NbV5Ni2 (P-4m2, #115) by SevenNet-0 (machine-learned potential) => conventional cell volume (Z = 1) 108.1 Å³, volume per atom 13.52 Å³
Pd3Au2 (P2_1/m, #11) by r2SCAN => conventional cell volume (10 atoms) 160.2 Å³
FeMn3PtNi4 (Imm2) by MACE-MPA-0 (machine-learned potential) (remark: not the ground state) => conventional cell volume (Z = 2) 222.6 Å³
NaMnScTe3 (Cmcm) by r2SCAN+rVV10 => conventional cell volume (Z = 4) 679.7 Å³, volume per atom 28.32 Å³
α-bismuth by PET-OMat-S (machine-learned potential) => conventional cell volume (hexagonal axes) 220.1 Å³, number of atoms in the cell 6
PtSTe (F-43m, #216) by PBEsol => conventional cell volume 1185 Å³, number of formula units Z 16
DyCo12B6 (R-3m) by PBE => conventional cell volume (hexagonal axes) 563.2 Å³, number of formula units Z 3, volume per atom 9.880 Å³
MoCo5 (P-62m, #189) by r2SCAN => conventional cell volume 67.92 Å³, number of atoms in the cell 6
Cu2MnAlSe4 (I-4) by r2SCAN => conventional cell volume 351.8 Å³, number of formula units Z 2
Hf3ZrSi2N2 (Pm, #6) by PBEsol => conventional cell volume 117.9 Å³, number of formula units Z 1
SiPSe3 (P2_1/c, #14) by PET-OMAD-S (machine-learned potential) => conventional cell volume 469.1 Å³, number of atoms in the cell 20, volume per atom 23.45 Å³
Re2BrCl7 (P2_1/c, #14) by r2SCAN+rVV10 => conventional cell volume 998.8 Å³, number of atoms in the cell 40
CaPt3O4 (Pm-3n, #223) by r2SCAN => conventional cell volume (16 atoms) 195.4 Å³
Mn7Ni8Al5 (I4/mmm, #139) by r2SCAN => conventional cell volume 495.2 Å³, number of formula units Z 2
Fe2Mo3O8 (P63mc) by PBE0 => conventional cell volume 289.6 Å³, number of atoms in the cell 26, volume per atom 11.14 Å³
LiNbB4 (P6/mmm, #191) by r2SCAN => conventional cell volume (Z = 1) 55.80 Å³